wurtz-stannite AgCd2GaS4 by r2SCAN => specific heat capacity at 300 K 0.348 kJ/(kg K)